DFT results

r2SCAN+U gives SrCr2O7 (P42/nmc, no. 137) a total magnetic moment of 0.00 μB/formula unit.

r2SCAN+rVV10 gives RbAuF6 (R-3, no. 148) a total magnetic moment of 0.00 μB/formula unit.

r2SCAN+rVV10 gives MoVPt2Se8 (P2, no. 3) (remark: doubtful; another spin order may be lower) a total magnetic moment of 0.98 μB/formula unit.

DFT (r2SCAN) predicts that NiRhCu2 (P4mm, no. 99) has a total magnetic moment of 1.51 μB/formula unit.

r2SCANh predicts that RuGa15Bi8P8 (P1, no. 1) has a total magnetic moment of 0.00 μB/formula unit.

DFT (r2SCAN) predicts that Sc12Co5Al (Immm, no. 71) has a total magnetic moment of 0.00 μB/formula unit.

DFT (LDA) gives UAgSb2 (P4/nmm, no. 129) (remark: another spin order may be lower) a total magnetic moment of 2.38 μB/formula unit.

r2SCAN+rVV10 gives BiMg3O5 (Pnnm, no. 58) a total magnetic moment of 0.00 μB/formula unit.